Computed values

r²SCAN+rVV10 gives Nb6PdZn (space group Pm-3) a unit-cell volume of 136.4 Å³ and a number of atoms in the cell of 8.

DFT-PBEsol predicts that ordered NaCl0.5Br0.5 (space group R-3m) has a cell volume (hexagonal axes, 12 atoms) of 288.0 Å³ and a volume per atom of 24.00 Å³.

SevenNet-l3i5 (machine-learned potential) gives MoSi2C3 (space group Imm2) a unit-cell volume of 134.8 Å³ and a number of formula units Z of 2.

PET-MAD-S 1.6 (machine-learned potential) gives Cr3Si-type Mo3Pt a unit-cell volume (Z = 2) of 124.0 Å³.

r²SCAN+D3(BJ) gives CTiZr3 (space group Pm-3m) a unit cell volume of 93.84 Å³ and a number of formula units Z of 1.

N12 gives CsLa2Na3O12Ru2 (space group P-4m2) a unit cell volume of 299.2 Å³ and a number of formula units Z of 1.

rigid-ion Morse (force field) gives BaO (space group P63mc) (remark: doubtful: it relaxed to a cell whose proportions differ from the given one's by over 8%) a unit cell volume (8 atoms) of 196.2 Å³ and a volume per atom of 24.53 Å³.

PET-OMAD-S (machine-learned potential) predicts that PdCu4 (space group Immm) has a unit cell volume (10 atoms) of 120.3 Å³.

OFR2 predicts that CaS2 (space group Pna21) has a unit cell volume (12 atoms) of 263.3 Å³.

SevenNet-l3i5 (machine-learned potential) predicts that GaNSZn (space group Pmc21) has a cell volume V (8 atoms) of 124.1 Å³.

DFT-r2SCAN gives NaHTe (space group P21/m) a volume of the conventional unit cell (Z = 2) of 144.7 Å³.

DFT-r2SCAN predicts that Ag2VO2(AsO4) (space group P-1) has a conventional cell volume (20 atoms) of 261.4 Å³.

DFT-PBE gives ordered In0.25Ga0.5Al0.25P0.75As0.25 (space group Cm) a volume of the conventional unit cell (32 atoms) of 730.7 Å³ and a volume per atom of 22.83 Å³.

MACE-MPA-0 (machine-learned potential) predicts that MgRuO4 (space group P2/c) has a cell volume V of 134.0 Å³ and a number of formula units Z of 2.

r²SCAN+rVV10 predicts that O6Sb2Ti (space group R3) has a volume of the conventional unit cell (hexagonal axes, Z = 3) of 346.9 Å³.

r²SCAN+U predicts that IrV2O5 (space group Pc) has a volume of the unit cell (16 atoms) of 168.2 Å³.

DFT-PBEsol predicts that Al6CuRh (space group Fm-3m) has a cell volume V (Z = 4) of 464.2 Å³ and a volume per atom of 14.51 Å³.

DFT-r2SCAN gives As2Bi3SbY6 (space group C2/m) a cell volume V (24 atoms) of 693.0 Å³.

DFT-HSE06 gives CoHf4Zn (space group P4/mmm) a cell volume V of 115.3 Å³ and a number of formula units Z of 1.

DFT-PBEsol predicts that davemaoite (CaO3Si) (space group Pm-3m) has a unit-cell volume of 45.37 Å³ and a number of atoms in the cell of 5.

PBEsol+D3(BJ)-ATM gives AlCl4Cu (space group C2) a volume of the unit cell of 266.9 Å³, a number of formula units Z of 2 and a volume per atom of 22.24 Å³.

DFT-r2SCAN gives Cu6Ga14GeNi12Sc6 (space group Pmm2) a unit cell volume of 534.3 Å³, a number of atoms in the cell of 39 and a volume per atom of 13.70 Å³.

r²SCAN+rVV10 gives AlCO4 (space group Pm) a unit cell volume (24 atoms) of 379.9 Å³.

DFT-PBE gives zinc-blende AlP (space group F-43m) a cell volume V of 169.4 Å³, a number of atoms in the cell of 8 and a volume per atom of 21.17 Å³.